Computed values

* Ru6MgP4 in P-6m2, hexagonal: DFT (r2SCAN) CIE 1976 lightness 78, a* value -1, CIELAB b* 7, C*ab 7
* Sc3Ni2 in R-3: DFT (r2SCAN) CIE 1976 lightness 79, a* value -1, CIELAB b* 5, C*ab 5
* ZnSc3N in Pm-3m, cubic: DFT (r2SCAN) CIE 1976 lightness 76, a* value 0.00, CIELAB b* 1, C*ab 1
* Zn9Ni3Sc in C2/m, monoclinic: DFT (r2SCAN) CIE 1976 lightness 79, a* value 2, CIELAB b* 0.00, C*ab 2